First-principles data

## Li2SO4·H2O (P2_1)
r²SCAN results
volume of the conventional unit cell: 204.6 Å³
number of atoms in the cell: 20
volume per atom: 10.23 Å³